Simulation summary

O4VW (Cmmm) | r²SCAN+U | magnetic moment: 3.0 μB/formula unit
BeSSe7V4 (R3m) | r²SCAN | magnetic moment: 6.00 μB/formula unit
Hg2Pd3Se (Cmcm) | r²SCAN | magnetic moment: 0.00 μB/formula unit
AlInN2 (Pmc2_1) | r²SCANh | magnetic moment: 0.00 μB/formula unit
CuFrNpTe3 (P2_1/m) | r²SCAN+rVV10 | magnetic moment: 0.00 μB/formula unit
CuAl2O4 (Cm) | r²SCAN+U | magnetic moment: 0.25 μB/formula unit
In4Sb3P (Pmm2) | r²SCAN+rVV10 | magnetic moment: 0.00 μB/formula unit
NbO6Pb2Ti (P4/mmm) | vdW-DF-C09 | magnetic moment: 0.00 μB/formula unit